DFT results

| Formula | Space group | System | Functional | Long-wave refractive index by independent particles | Long-wave birefringence by independent particles |
|---|---|---|---|---|---|
| Ge2SiC3 | Cmc21, no. 36 | gap: HSE06, wavelength: 589, thickness: 500 | r2SCAN with independent particles and HSE06's gap, at long wavelengths | 2.62 | 0.041 |